Q: What does LDA give for a neutral vacancy on the vanadium sublattice (v_V) in MoVS₄ in P6̄m2 (24-atom cell, from the pure elements) (remark: doubtful: it includes the strain energy of another functional's geometry)?
A: The energy of formation is 5.6 eV.